Calculations on BaSr4Nb5O15 in P4/mmm with r²SCAN yield a colour CIELAB (L*) of 63, a colour CIELAB (a*) of 54, a colour CIELAB (b*) of 65 and a colour CIELAB (C*) of 85.
With r²SCAN, we obtain for Mg9AgIn2 in P4/mmm a colour CIELAB (L*) of 93, a colour CIELAB (a*) of 2, a colour CIELAB (b*) of 1 and a colour CIELAB (C*) of 3.
With r²SCAN, we obtain for Y2Ni6Ga in C2/m a colour CIELAB (L*) of 79, a colour CIELAB (a*) of 2, a colour CIELAB (b*) of 3 and a colour CIELAB (C*) of 3.
With r²SCAN, we obtain for Cu4Au in C2/m a colour CIELAB (L*) of 84, a colour CIELAB (a*) of 1, a colour CIELAB (b*) of 7 and a colour CIELAB (C*) of 7.
With r²SCAN+rVV10, we obtain for In3SbTe2 in P-3m1 a colour CIELAB (L*) of 80, a colour CIELAB (a*) of -6, a colour CIELAB (b*) of -3 and a colour CIELAB (C*) of 6.
Calculations on La3Al2Sn4 in C2/m with r²SCAN yield a colour CIELAB (L*) of 77, a colour CIELAB (a*) of 2, a colour CIELAB (b*) of 1 and a colour CIELAB (C*) of 2.
With r²SCAN, we obtain for CaPt2InSn in P2_1/m a colour CIELAB (L*) of 84, a colour CIELAB (a*) of -3, a colour CIELAB (b*) of 10 and a colour CIELAB (C*) of 11.
With r²SCAN, we obtain for TiPt3 in P6_3/mmc a colour CIELAB (L*) of 83, a colour CIELAB (a*) of 1, a colour CIELAB (b*) of 0.00 and a colour CIELAB (C*) of 1.
With r²SCAN, we obtain for Ba2Pt6GaAl in R-3m a colour CIELAB (L*) of 77, a colour CIELAB (a*) of 2, a colour CIELAB (b*) of -1 and a colour CIELAB (C*) of 2.
With r²SCAN+rVV10, we obtain for La6P5F in C2/m a colour CIELAB (L*) of 60, a colour CIELAB (a*) of -1, a colour CIELAB (b*) of 1 and a colour CIELAB (C*) of 1.
Calculations on Pt2In2Ga in Immm with r²SCAN yield a colour CIELAB (L*) of 79, a colour CIELAB (a*) of 0.00, a colour CIELAB (b*) of 6 and a colour CIELAB (C*) of 6.
Calculations on Cs3Sn4Br12 in Im-3m with r²SCAN+rVV10 yield a colour CIELAB (L*) of 53, a colour CIELAB (a*) of -7, a colour CIELAB (b*) of -3 and a colour CIELAB (C*) of 7.
Calculations on La3IrPd2Sn3 in P-62m with r²SCAN yield a colour CIELAB (L*) of 75, a colour CIELAB (a*) of 2, a colour CIELAB (b*) of 1 and a colour CIELAB (C*) of 2.
Calculations on VMoCo6 in P-6m2 with r²SCAN yield a colour CIELAB (L*) of 87, a colour CIELAB (a*) of 0.00, a colour CIELAB (b*) of 0.00 and a colour CIELAB (C*) of 0.00.
With r²SCAN, we obtain for HfRh7As2 in I4/mmm a colour CIELAB (L*) of 80, a colour CIELAB (a*) of 1, a colour CIELAB (b*) of 2 and a colour CIELAB (C*) of 2.
With r²SCAN, we obtain for La2Pd5Al3 in Ibam a colour CIELAB (L*) of 79, a colour CIELAB (a*) of 3, a colour CIELAB (b*) of 4 and a colour CIELAB (C*) of 5.
Calculations on Mo3Sb7 in Im-3m with r²SCAN yield a colour CIELAB (L*) of 78, a colour CIELAB (a*) of 1, a colour CIELAB (b*) of -2 and a colour CIELAB (C*) of 2.
Calculations on CaPd5Si2 in Immm with r²SCAN yield a colour CIELAB (L*) of 80, a colour CIELAB (a*) of 0.00, a colour CIELAB (b*) of 2 and a colour CIELAB (C*) of 3.
Calculations on Mg3In11 in Immm with r²SCAN yield a colour CIELAB (L*) of 94, a colour CIELAB (a*) of 0.00, a colour CIELAB (b*) of 0.00 and a colour CIELAB (C*) of 0.00.
Calculations on Mg3Au4In7 in C2/m with r²SCAN yield a colour CIELAB (L*) of 92, a colour CIELAB (a*) of 0.00, a colour CIELAB (b*) of 0.00 and a colour CIELAB (C*) of 0.00.
With r²SCAN, we obtain for HfAl8 in I4/mmm a colour CIELAB (L*) of 90, a colour CIELAB (a*) of 0.00, a colour CIELAB (b*) of 0.00 and a colour CIELAB (C*) of 0.00.
With r²SCAN, we obtain for Ba2Pd4In3Ga in P-4m2 a colour CIELAB (L*) of 85, a colour CIELAB (a*) of -5, a colour CIELAB (b*) of 20 and a colour CIELAB (C*) of 20.
Calculations on Ti2V3Co in R-3m with r²SCAN yield a colour CIELAB (L*) of 82, a colour CIELAB (a*) of 2, a colour CIELAB (b*) of 5 and a colour CIELAB (C*) of 5.
With r²SCAN, we obtain for Y2ScAs2 in P4/mbm a colour CIELAB (L*) of 69, a colour CIELAB (a*) of 2, a colour CIELAB (b*) of 0.00 and a colour CIELAB (C*) of 2.
With r²SCAN, we obtain for HfPd3Ga2 in P-3m1 a colour CIELAB (L*) of 73, a colour CIELAB (a*) of 1, a colour CIELAB (b*) of 6 and a colour CIELAB (C*) of 6.
Calculations on NiPdZn6 in P4/mmm with r²SCAN yield a colour CIELAB (L*) of 78, a colour CIELAB (a*) of -1, a colour CIELAB (b*) of -5 and a colour CIELAB (C*) of 5.
With r²SCAN, we obtain for HfNbGe2Sb2 in P4mm a colour CIELAB (L*) of 77, a colour CIELAB (a*) of -1, a colour CIELAB (b*) of -3 and a colour CIELAB (C*) of 3.
Calculations on ScMoC2 in R-3m with r²SCAN yield a colour CIELAB (L*) of 75, a colour CIELAB (a*) of -3, a colour CIELAB (b*) of 6 and a colour CIELAB (C*) of 7.
Calculations on BaTa4O6 in P4/mmm with r²SCAN yield a colour CIELAB (L*) of 68, a colour CIELAB (a*) of -2, a colour CIELAB (b*) of 0.00 and a colour CIELAB (C*) of 2.
With r²SCAN, we obtain for Ca3Au8Al3 in C2/m a colour CIELAB (L*) of 85, a colour CIELAB (a*) of 1, a colour CIELAB (b*) of 4 and a colour CIELAB (C*) of 5.
Calculations on VCoNi2 in P4/mmm with r²SCAN yield a colour CIELAB (L*) of 86, a colour CIELAB (a*) of -1, a colour CIELAB (b*) of -1 and a colour CIELAB (C*) of 2.
With r²SCAN, we obtain for Hf3Pt2AuZn3 in P-62m a colour CIELAB (L*) of 80, a colour CIELAB (a*) of -4, a colour CIELAB (b*) of 2 and a colour CIELAB (C*) of 4.